LaBr2F (P63/mmc) by r²SCAN+rVV10 -> volume of the unit cell (8 atoms) 213.7 Å³
Y2Pd2Au (P4/mbm) by r2SCAN -> volume of the unit cell (Z = 2) 210.7 Å³
NaSrSb (P4/nmm) by r2SCAN -> volume of the unit cell (Z = 2) 194.0 Å³, volume per atom 32.34 Å³
Ag4Cu3Ni2 (C2/m) by PBEsol -> volume of the unit cell 242.3 Å³, number of atoms in the cell 18, volume per atom 13.46 Å³